First-principles data

[DFT (r2SCAN)] alpha-Al2O3 (space group R-3c, No. 167), defect pair of an O vacancy and Cl substituting for O (remark: the host may rearrange around Cl_O–v_O(-1); the host may rearrange around Cl_O–v_O(-2); a lower state of Cl_O–v_O(-2) may be missing): E(-/2-) - E_VBM = 7.15 eV